Computed values

r2SCAN meta-GGA predicts that Mn2Zn6Ga [Fmmm] has a single-crystal elastic constant C44 of 54.4 GPa, a single-crystal elastic constant C55 of 64.1 GPa and a single-crystal elastic constant C66 of 53.1 GPa.